Computed values

Crystal & Symmetry & Case & Method & Remark & Result \\
\hline
MoMn$_3$N$_4$ & P6$_3$/mmc & - & r²SCAN & - & V/N 10 Å^3/atom \\
SrCs$_4$F$_6$ & R$\bar{3}$c & - & r²SCAN & - & d$_{NN}$(Sr–F) 2.41 Å; d$_{NN}$(Cs–F) 2.93 Å \\
BiAlCdTe & R3m & - & HSE06 + spin-orbit coupling & - & effective mass of electrons 0.02 m_e \\
TiN(110)–ML PtSe$_2$ interface & - & - & r2SCAN+rVV10 & the sheet didn't stay whole & unrelaxed work of adhesion 1.57 J/m²; equilibrium interlayer distance d$_{eq}$ 2.49 Å; work function Φ of the contact 3.10 eV; sheet-induced vacuum level shift 1.71 eV \\
AlIn$_2$MnS$_6$ & C2/c & 300 K & r²SCAN & - & phonon thermal conductivity 1.8 W/(m·K); κ$_L$ (isotopically pure) 1.8 W/(m·K); lattice thermal conductivity κ$_L$ for 100 nm grains 1.1 W/(m·K); thermal diffusivity due to phonons 1.0 mm²/s; volumetric heat capacity at constant volume 1.76 MJ/(m³ K); heat-capacity-weighted relative anharmonic linewidth (% of phonon frequency) 6.3 \\
CSi$_4$ & Imm2 & - & r²SCAN & - & density 2.650 g/cm3; average nearest-neighbor distance 2.071 Å; unit-cell edge length a 3.485 Å; b 18.14 Å; c-axis lattice parameter 4.931 Å; mean C-site bond distance (CN = 4) 1.992 Å \\
YRu2GeSi & I4mm & - & HSE12+SOC & - & V/N 17 Å^3/atom \\
GaPdSr & P6$_3$/mmc & - & r²SCAN & - & spectral reflectance R(λ) at 450 nm 61 %; spectral reflectance R(λ) at 550 nm 64 %; spectral reflectance R(λ) at 633 nm 60 %; spectral reflectance R(λ) at 650 nm 60 % \\
AgZn2In2 & P4/mbm & - & r²SCAN & - & shortest Zn–Zn bond length 2.56 Å; d$_{NN}$(Ag–Zn) 2.69 Å; d$_{NN}$(Zn–In) 2.82 Å \\
Sr2RhPt3Zn4 & P-4m2 & - & r²SCAN & - & C$_{abs}$/V of a small sphere in water (400–700 nm) 19 μm²/μm³; C$_{abs}$/V of a small sphere in water (700–1350 nm) 5.0 μm²/μm³ \\
Pd$_6$MnTa & P4/mmm & - & rVV10 & - & DOS near E$_F$ (about ±0.2 eV) 0.328 states/eV per atom; spin polarisation of the electronic states near the Fermi level 32.33 %; polycrystalline shear modulus in the Voigt-Reuss-Hill approximation 79.79 GPa; VRH Young's modulus 207.6 GPa; elastic modulus C$_{11}$ 289.4 GPa; elastic modulus C$_{12}$ 86.83 GPa \\
La(0001) [P6$_3$/mmc] on top of MgAl$_2$O$_4$(111) [Fd$\bar{3}$m] & - & - & r2SCAN+rVV10 & - & shortest nearest-neighbor distance across the interface 2.35 Å \\